Formula; Space group; Case; Method; Remark; Result; measured
CrOsCo4Al2; R-3m; -; HSE; -; "density of states within about 0.2 eV of the Fermi energy 0.272 states/eV per atom; spin polarization ratio near the Fermi energy 38.06 %; maximum local spin moment 2.078 μ_B"; -
LiSr2(CN2)Br3; Fd-3m; Br monovacancy (V_Br); r2SCAN with HSE06 band edges; -; "donor level (+/0) above Ev 4.01 eV; donor level (+/0) below Ec 1.21 eV; acceptor level (0/−) above Ev 4.55 eV; acceptor level (0/−) below Ec 0.67 eV"; -
HoTl3; Pm-3m; -; r²SCAN; -; "absorption cross section per unit volume of a small sphere in water from 400 to 700 nm 16 μm²/μm³; absorption cross section per unit volume of a small sphere in water from 700 to 1350 nm 2.7 μm²/μm³"; -
Co2Ni3Si10; Immm; +2.4% biaxial strain in the (001) plane; GFN1-xTB (tight binding); -; volume 14.6 Å³/atom; -
Zr2TiNi2Pd2As4; Pm; -; r²SCAN; -; formation energy per atom -0.84 eV/atom; -
defect chalcopyrite ZnGa2Te4; I-4; -; r2SCAN+rVV10 and r2SCAN; -; "dimensionless Fröhlich coupling strength for electrons 0.341; conduction-band polaron binding energy 8.3 meV; polaronic electron mass 0.37 m₀; αh 0.381; polaron binding energy Ep (holes) 9.3 meV; m_pol (holes) 0.43 m₀"; -
MnGe2F6(0 0 1); C2/c; outermost layer F, subsurface GeF2; r2SCAN+U; -; surface formation energy 0.03 J/m2; -
SrNi2Sn2(1 0 0); P4/nmm; outermost layer SrNi2Sn2, subsurface SrNi2Sn2; r²SCAN; -; "surface relaxation Δz of the outer Sr atoms (relative to the slab center, outward positive) 0.00 Å; surface relaxation Δz of the outer Sn atoms (relative to the slab center, outward positive) 0.14 Å"; -
Pmn21 Cu2CdSiSe4(010) on P63/mmc SrAgP(10-10); -; -; r2SCAN+rVV10; -; "work of interfacial separation 0.557 J/m2; d_min (film–substrate) 2.25 Å; interface dipole potential step ΔV 0.484 eV"; -
CaCu2AgAs2; P-3m1; -; r²SCAN; -; volume 18.2 Å³/atom; -
BaSrCuSi3; Fmmm; -; r²SCAN; -; volume 24.0 Å³/atom; -
junction between InAs and In0.25Al0.75As0.375Sb0.625, (001) orientation, at the in-plane lattice constant of AlSb; -; -; HSE06+SOC; -; "conduction band step from InAs to In0.25Al0.75As0.375Sb0.625 1.24 eV; valence band step from In0.25Al0.75As0.375Sb0.625 to InAs -0.107 eV; theoretical band gap Eg of InAs 0.175 eV; theoretical band gap Eg of In0.25Al0.75As0.375Sb0.625 1.31 eV"; -
Sr3Ga3SbSi2O14; P321; Ga monovacancy (V_Ga); r2SCAN with HSE06 band edges; -; "ZPL (e⁻ capture at q = +1) 2.90 eV; relaxation energy E_rel (electron capture, initial charge +1) 1.21 eV; mean phonon energy Eph for capture of an electron by the +1 charge state 67 meV; classical nonradiative multiphonon (NMP) barrier for electron capture in charge state +1 0.59 eV; peak emission energy Eem for electron capture at charge +1 (if radiative) 1.69 eV; spectral width of the emission at T = 300 K (e⁻ capture, initial q = +1) 0.72 eV"; -
MgCdGe2As4; I-4; Li on the Cd site (Li_Cd), under the most favorable growth conditions for the defect; r2SCAN+rVV10 with HSE06 band edges; -; "ΔEf(q = +1) with the Fermi energy at the VBM 1.86 eV; ΔEf(q = 0) with the Fermi energy at the VBM 1.10 eV; ΔEf(q = -1) with the Fermi energy at the VBM 1.12 eV"; -
Ba2NdSbO6; R-3; Zr on the Nd site (Zr_Nd); r2SCAN with HSE06 band edges; further charges may be stable; "number of unpaired electrons outside 4f shells in charge state +1 0.00; number of unpaired electrons outside 4f shells in charge state 0 1"; -
zinc-blende GaSb; F-43m; Zn on Ga's site next to Zn on Ga's site; HSE; shallow levels aren't counted; q (only stable state) -2 e; -
Ra3In2O5Br2; I4/mmm; -; r²SCAN; -; "shortest In–O distance 2.07 Å; shortest Ra–O distance 2.80 Å; shortest Ra–Br distance 3.35 Å"; -
PdCu5Al2(0 0 1); P-4m2; -; r²SCAN; -; surface formation energy 1.73 J/m2; -
Ba2N; P-3m1; -; r2SCAN+rVV10; -; "exfoliation energy normalised by in-plane area 49.8 meV/Å²; energy of exfoliation 227 meV per atom; single-layer electronic density of states at the Fermi energy 1.03 per eV per atom; Φ_monolayer 3.23 eV; layer thickness d (between outermost atomic centres) 3.00 Å"; -
ThBC; P4122; -; r2SCAN+rVV10; -; "calculated density 9.37 g cm⁻³; energy above the lowest-energy combination of other phases -23 meV per atom; atomization energy per atom 7.38 eV/atom; density of states at the Fermi level 0.33 per eV per atom"; density = 9.47 g/cm³ (from unit cell)
FeRuIr2; I4/mmm; -; r²SCAN; -; volume 13.6 Å³/atom; -
FePd; Pm-3m; -; r²SCAN; "not the ground state; doubtful: it includes the strain energy of another functional's geometry"; formation energy per atom -0.01 eV/atom; -
InZrAg; P6_3/mmc; at the lattice parameters of MgZrAg; GGA-PBEsol; -; resistivity ρ at 300 K 31.8 uOhm cm; -
TiV2MoN2; Imm2; -; r²SCAN; -; formation energy per atom -0.94 eV/atom; -